Simulation summary

infinite-layer PrNiO2 by CHGNet 0.3.0 (machine-learned potential) → cell volume (4 atoms) 51.66 Å³
Sc3TlN [Pm-3m, cubic] by PBEsol → cell volume 86.35 Å³, number of atoms in the cell 5, volume per atom 17.27 Å³
Hf2RhCu3Al2 [P3m1, trigonal] by HSE06 → conventional cell volume 124.7 Å³, number of formula units Z 1
Zr3TiOs3Si2 [P-62m] by r2SCAN → unit-cell volume (Z = 1) 149.4 Å³
1T-Li2MnO2 by vdW-DF → volume of the conventional unit cell (Z = 1) 49.21 Å³
Ti2CoPtSi2 [P21/m, monoclinic] by PBEsol → unit cell volume (Z = 2) 162.8 Å³
Cs2SrCdBr6 [R-3m, rhombohedral] by r²SCAN+rVV10 → cell volume V (hexagonal axes, 60 atoms) 2230 Å³, volume per atom 37.17 Å³
Hf2NbTiO8 [P-4m2, tetragonal] by PBEsol → unit-cell volume 124.8 Å³, number of formula units Z 1
SrNiGe2 [Cmcm, orthorhombic] by r2SCAN → conventional cell volume 315.8 Å³, number of atoms in the cell 16
Nb2Ru3Zn [Cmmm, orthorhombic] by r2SCAN → volume of the conventional unit cell (Z = 2) 179.6 Å³, volume per atom 14.97 Å³
CaZrSb2Si2 [Imm2] by PET-MAD-S 1.6 (machine-learned potential) → volume of the conventional unit cell 287.8 Å³, number of formula units Z 2
CsRbZn2Sb2 [P-3m1] by r²SCAN+rVV10 → volume of the conventional unit cell 205.6 Å³, number of formula units Z 1, volume per atom 34.26 Å³
Pt2ReGa [Fm-3m, cubic] by PBEsol → unit cell volume 240.4 Å³, number of atoms in the cell 16
Ni6Tl4B [P63/mmc] by PBE → unit cell volume (22 atoms) 345.6 Å³
Cu2AgSb [P4/mmm] by r2SCAN → cell volume V (4 atoms) 64.41 Å³
zircon-type ScAsO4 by PBE → volume of the unit cell 285.8 Å³, number of atoms in the cell 24
Pb4SeS3 [Pm-3m, cubic] by LDA → cell volume (8 atoms) 203.8 Å³, volume per atom 25.47 Å³
PdNiSi2 [Pmn21, orthorhombic] by r2SCAN → unit cell volume (Z = 2) 107.3 Å³, volume per atom 13.41 Å³
Cd5STe4 [I-4, tetragonal] by HSE06 → volume of the conventional unit cell 662.1 Å³, number of formula units Z 2, volume per atom 33.10 Å³
Ta2GaC MAX phase [P63/mmc] by HSE06 → volume of the unit cell 113.1 Å³, number of formula units Z 2, volume per atom 14.14 Å³
K7O2Cl3 [I4/mmm] by r²SCAN+rVV10 → volume of the conventional unit cell (24 atoms) 662.4 Å³
KPtSe2 [I4/mmm, tetragonal] by r²SCAN+rVV10 → unit-cell volume (16 atoms) 444.8 Å³, volume per atom 27.80 Å³
LaIrGa2 [Cmcm] by r2SCAN → volume of the conventional unit cell 334.7 Å³, number of formula units Z 4, volume per atom 20.92 Å³
SrCoO2 [I-42d] by r2SCAN → volume of the unit cell (16 atoms) 221.3 Å³
NaPtGe3 [I4mm, tetragonal] by r2SCAN → conventional cell volume 198.6 Å³, number of formula units Z 2, volume per atom 19.86 Å³
Zn4SSeTe2 [Cm, monoclinic] by LDA → volume of the conventional unit cell 379.3 Å³, number of atoms in the cell 16
LaCuOSe [P4/nmm, tetragonal] by PBEsol → conventional cell volume (Z = 2) 139.4 Å³, volume per atom 17.43 Å³
Ba2SnSe3F2 [Pnma, orthorhombic] by r²SCAN+rVV10 → unit cell volume (Z = 4) 809.9 Å³, volume per atom 25.31 Å³
Lu12OsTa3O28 [C2] by r2SCAN → volume of the unit cell (88 atoms) 1115 Å³, volume per atom 12.67 Å³
Ti3Ir [Immm, orthorhombic] by SevenNet-0 (machine-learned potential) → conventional cell volume (8 atoms) 128.6 Å³
BaMgCu2P2 [P-3m1] by PET-MAD-S 1.6 (machine-learned potential) → unit-cell volume (6 atoms) 111.4 Å³
V3Si2 [P4/mbm, tetragonal] by r2SCAN → unit cell volume (Z = 2) 129.7 Å³